DFT results

r2SCAN+rVV10 run on BaSr3Bi2O (space group I4mm) finished: shear modulus = 25.5 GPa, Young's modulus = 62.6 GPa, Poisson ratio = 0.23, density = 6.07 g/cm³, hydrostatic bulk modulus = 37.7 GPa, universal anisotropy index = 0.35